Simulation summary

compound  symmetry  method  CIELAB lightness  CIELAB red-green coordinate a*  CIELAB b*  chroma (C*_ab)
MgSnSb  P21/m  r²SCAN+rVV10  77  -2  -6  6